monoclinic B₄CaMo₃O₁₂ in C2, No. 5 was studied in HSE06 hybrid DFT, where its highest Mo on-site moment magnitude within atom-centered spheres equals 1.73 Bohr magnetons.
orthorhombic O₂Rb₃S₂V in Fmm2, No. 42 was studied in r2SCAN+rVV10, where its average net Bader charge per Rb atom equals 0.83 e, its average net Bader charge per V atom equals 1.97 e, its average net Bader charge per O atom equals -1.07 e and its average net Bader charge per S atom equals -1.16 e.
monoclinic HfS₃SeTi in Cm, No. 8 was studied in DFT-LDA (remark: doubtful: the gap is so narrow that the bands may be crossed or inverted), where its calculated Eg equals 0.09 eV.
Within HSE06 hybrid DFT, trigonal CdF₆FeLi in P3̄1c, No. 163 is found to have an E_form of -2.67 eV/atom.